formula	space group	functional	result
CuIrGeS4	#74	r²SCAN+D3(BJ)	unit cell volume (28 atoms) 479.3 Å³
Na2PtS2	#36	HSE06+D3	unit cell volume 372.4 Å³; number of formula units Z 4
BaCa2RhIn	P4/mmm	DFT-r2SCAN	unit cell volume 160.7 Å³; number of atoms in the cell 5
Fe5CoGa2	Pbam	DFT-r2SCAN	unit cell volume (Z = 2) 193.1 Å³
Rb2Hg2PdCl8	#12	r²SCAN+rVV10	unit cell volume (Z = 2) 697.8 Å³; volume per atom 26.84 Å³
Hg2Cd3TeSe4	#44	r²SCAN+rVV10	unit cell volume 595.2 Å³; number of formula units Z 2
MgTiIr2	#225	DFT-r2SCAN	unit cell volume 233.0 Å³; number of atoms in the cell 16
PbHgS2	#156	DFT-PBEsol	unit cell volume 118.5 Å³; number of formula units Z 1
LaHf2Zr	#25	PET-OMat-S (machine-learned potential)	unit cell volume (Z = 1) 101.6 Å³
MgBeSe2	#122	DFT-r2SCAN	unit cell volume 341.3 Å³; number of formula units Z 4
Cd2HgZnS4	#160	DFT-PBEsol	unit cell volume (hexagonal axes) 562.3 Å³; number of atoms in the cell 24
Nb7VN12	#6	DFT-r2SCAN	unit cell volume 196.2 Å³; number of formula units Z 1
Cs2SrSnI6	P21/c	DFT-r2SCAN	unit cell volume 1872 Å³; number of atoms in the cell 40
La2SiAt2	#164	r²SCAN+rVV10	unit cell volume 194.4 Å³; number of formula units Z 1; volume per atom 38.89 Å³
BiNbSe4	#115	DFT-PBEsol	unit cell volume (Z = 1) 147.9 Å³
Nb3Ag2	#69	HISS	unit cell volume (Z = 4) 352.3 Å³
Ge3Sn2SiN8	#5	DFT (LDA)	unit cell volume 333.2 Å³; number of formula units Z 2; volume per atom 11.90 Å³
CsVI3	P63/mmc	PBE+U	unit cell volume (Z = 2) 423.0 Å³
SnGeSi2O8	#2	rigid-ion Morse (force field)	unit cell volume 113.4 Å³; number of atoms in the cell 12; volume per atom 9.454 Å³
YTi2O5	#59	DFT-r2SCAN	unit cell volume 203.2 Å³; number of formula units Z 2
InAgBrI	P3m1	PBE+D3(BJ)	unit cell volume (Z = 3) 484.4 Å³; volume per atom 40.37 Å³
NbMoIr2	#25	DFT-r2SCAN	unit cell volume (Z = 1) 61.16 Å³; volume per atom 15.29 Å³
L10 TiGa	P4/mmm	optB88-vdW	unit cell volume 31.55 Å³; number of atoms in the cell 2
TiGaSb	#43	PET-OMat-S (machine-learned potential)	unit cell volume 452.0 Å³; number of formula units Z 8
K2HfF6	#189	SevenNet-l3i5 (machine-learned potential)	unit cell volume (9 atoms) 129.3 Å³
SrSnO3	#74	DFT-PBEsol	unit cell volume (20 atoms) 265.0 Å³
CaPCl	#107	DFT-PBEsol	unit cell volume 165.4 Å³; number of formula units Z 2
CsNi2Si2	#139	DFT-PBE	unit cell volume 226.7 Å³; number of atoms in the cell 10
Zr6FeHg5	#71	PET-OMat-S (machine-learned potential)	unit cell volume (Z = 2) 505.4 Å³
CdZnSe2	#156	DFT-PBE	unit cell volume (8 atoms) 212.6 Å³; volume per atom 26.58 Å³
Ag2GaBS4	#82	r²SCAN+rVV10	unit cell volume (Z = 2) 296.5 Å³
Ca2Sn	Pnma	DFT-r2SCAN	unit cell volume 382.9 Å³; number of formula units Z 4; volume per atom 31.91 Å³